Computed values

With PBEsol, we obtain for orthorhombic CuNaS3Zr [Cmcm] a volume of the conventional unit cell (Z = 4) of 454.8 Å³. With PBE, we obtain for monoclinic Co2FeNi2Ru [Pm] a volume of the conventional unit cell of 69.49 Å³ and a number of atoms in the cell of 6. Calculations on orthorhombic Al2BaSe4 [Cccm] with r²SCAN+D3(BJ) yield a volume of the conventional unit cell (28 atoms) of 798.9 Å³. With r²SCAN, we obtain for rhombohedral BiLiS2 [R-3m] a volume of the conventional unit cell (hexagonal axes, 12 atoms) of 258.4 Å³. With PET-OMat-S (machine-learned potential), we obtain for alpha-quartz GeO2 [P3221] a volume of the conventional unit cell of 129.5 Å³ and a number of formula units Z of 3. Calculations on trigonal H6O5Si4 [P321] with r²SCAN+D4 yield a volume of the conventional unit cell (Z = 1) of 237.6 Å³. With HSE06, we obtain for Ba2ScSbO6 [Fm-3m] a volume of the conventional unit cell (Z = 4) of 551.4 Å³. With r²SCAN, we obtain for tetragonal Al2Mn [P4/nmm] a volume of the conventional unit cell (Z = 4) of 170.5 Å³. With r²SCAN, we obtain for TiTc2Al [Fm-3m] a volume of the conventional unit cell of 229.6 Å³ and a number of atoms in the cell of 16. Calculations on Sc2Al3InN6 [P1] with PBE yield a volume of the conventional unit cell of 151.9 Å³ and a number of formula units Z of 1. Calculations on rhombohedral CdIn4Sb4Se [R3m] with r²SCAN yield a volume of the conventional unit cell (hexagonal axes, Z = 3) of 1023 Å³. Calculations on orthorhombic SbO2 (antimony(III,V) oxide) [Pna21] with optB86b-vdW yield a volume of the conventional unit cell of 316.8 Å³ and a number of atoms in the cell of 24. With SOGGA, we obtain for CoNiZn2 [I4/mmm] a volume of the conventional unit cell (Z = 2) of 90.14 Å³ and a volume per atom of 11.27 Å³. Calculations on r-Al2Ti with PBEsol yield a volume of the conventional unit cell of 373.4 Å³ and a number of atoms in the cell of 24. Calculations on tetragonal GeO2SiSr6 [P4/mmm] with HSE06 yield a volume of the conventional unit cell of 255.9 Å³ and a number of formula units Z of 1. With HSE06, we obtain for Ba3ZnO4 [R-3c] a volume of the conventional unit cell (hexagonal axes, Z = 6) of 893.3 Å³ and a volume per atom of 18.61 Å³.